1. BeSiO₃ (Ibca, orthorhombic): r²SCAN density 2.64 g/cm³, cohesive energy 6.37 eV/atom
2. Li4Cu2S3 (P-1): r²SCAN density 2.84 g/cm³, energy above competing phases 16 meV/atom, cohesive energy 3.62 eV/atom